DFT results

PBEsol, with the gap widened to HSE06's gives CsSrBr3 in Pnma (carriers: electrons) a high-frequency dielectric constant with the band gap corrected to the HSE06 value of 2.6 and a static permittivity ε_s (HSE06-corrected band gap) of 9.3.

PBEsol, with the gap widened to HSE06's predicts that hexagonal delafossite CuScO2 has a high-frequency dielectric constant with the band gap corrected to the HSE06 value of 5.0 and a static permittivity ε_s (HSE06-corrected band gap) of 13.1.

PBEsol, with the gap widened to HSE06's predicts that ZnIn2GeN4 in No. 121 (carriers: electrons) has a high-frequency dielectric constant with the band gap corrected to the HSE06 value of 6.5 and a static permittivity ε_s (HSE06-corrected band gap) of 12.2.

PBEsol, with the gap widened to HSE06's gives Ga2SiTe in No. 122 a high-frequency dielectric constant with the band gap corrected to the HSE06 value of 12.1 and a static permittivity ε_s (HSE06-corrected band gap) of 14.6.

PBEsol, with the gap widened to HSE06's gives BeSiP2 in No. 122 (carriers: electrons) a high-frequency dielectric constant with the band gap corrected to the HSE06 value of 8.4 and a static permittivity ε_s (HSE06-corrected band gap) of 9.6.